When La3Mg (space group P4/mmm) is calculated with r2SCAN, the ΔE_f is -0.07 eV per atom.
We ran WC on BiVF6 (space group R-3) (remark: doubtful: it relaxed to a cell whose proportions differ from the given one's by over 8%) and found that its ΔE_f is -2.67 eV per atom.
When HfMnSn2 (space group Pnnm) is calculated with r2SCAN, the ΔE_f is -0.19 eV per atom.
We ran HSE06 on MgZnAl2GeTe3 (space group P21) and found that its ΔE_f is -0.52 eV per atom.